Simulation summary

CaNiPtGe2 in I-4m2 was studied in r²SCAN, where its unscreened Drude plasma energy equals 5.03 eV, its smallest principal value of unscreened ħω_p equals 4.98 eV, its energy of the lowest plasmon mode equals 15.58 eV, its LSPR quality factor −ε′/ε″ (λ = 633 nm) equals 0.29, its solar-weighted absorptance of an optically thick sample equals 41 % and its daylight transmittance of a 10 nm film equals 42 %.

Within r2SCAN+rVV10, ZrBi3 in Cmcm, no. 63 is found to have an unscreened Drude plasma energy of 3.89 eV, a smallest principal value of unscreened ħω_p of 3.19 eV, an energy of the lowest plasmon mode of 16.17 eV, a solar-weighted absorptance of an optically thick sample of 39 %, a daylight transmittance of a 10 nm film of 15 % and a spectral extent of optical hyperbolicity of 0.00 eV.

Within r²SCAN, ZrNbMoIr in F-43m, no. 216 is found to have an unscreened Drude plasma energy of 3.54 eV, an energy of the lowest plasmon mode of 14.21 eV, a solar-weighted absorptance of an optically thick sample of 39 %, a daylight transmittance of a 10 nm film of 10 % and an average interband contribution to Im(ε) in the 800–2500 nm range of 42.

Within r²SCAN, FeCo in P4mm, no. 99 is found to have an unscreened Drude plasma energy of 6.71 eV, a smallest principal value of unscreened ħω_p of 6.56 eV, an energy of the lowest plasmon mode of 6.85 eV, a LSPR quality factor −ε′/ε″ (λ = 633 nm) of 0.15, a solar-weighted absorptance of an optically thick sample of 37 % and a daylight transmittance of a 10 nm film of 27 %.

AgTaNbS4 in P3m1, no. 156 was studied in r2SCAN+rVV10, where its unscreened Drude plasma energy equals 2.44 eV, its smallest principal value of unscreened ħω_p equals 0.39 eV, its energy of the lowest plasmon mode equals 0.87 eV, its width Δ(ħω) of the transparency band above the plasmon equals 0.32 eV, its solar-weighted absorptance of an optically thick sample equals 67 % and its daylight transmittance of a 10 nm film equals 53 %.

Pd2Au5Ga in Pbam, no. 55 was studied in r²SCAN, where its unscreened Drude plasma energy equals 5.11 eV, its smallest principal value of unscreened ħω_p equals 4.56 eV, its LSPR quality factor −ε′/ε″ (λ = 633 nm) equals 0.62, its solar-weighted absorptance of an optically thick sample equals 31 %, its daylight transmittance of a 10 nm film equals 32 % and its spectral extent of optical hyperbolicity equals 0.00 eV.

Within r²SCAN, Ca3Mg2In in Cmmm is found to have an unscreened Drude plasma energy of 5.11 eV, a smallest principal value of unscreened ħω_p of 4.79 eV, an energy of the lowest plasmon mode of 9.72 eV, a LSPR quality factor −ε′/ε″ (λ = 633 nm) of 0.36, a solar-weighted absorptance of an optically thick sample of 34 % and a daylight transmittance of a 10 nm film of 32 %.

Ti2Mn3Ga in P63/mmc, no. 194 was studied in r²SCAN, where its unscreened Drude plasma energy equals 1.79 eV, its energy of the lowest plasmon mode equals 17.74 eV, its LSPR quality factor −ε′/ε″ (λ = 633 nm) equals 0.00, its solar-weighted absorptance of an optically thick sample equals 42 %, its daylight transmittance of a 10 nm film equals 20 % and its average interband contribution to Im(ε) in the 800–2500 nm range equals 42.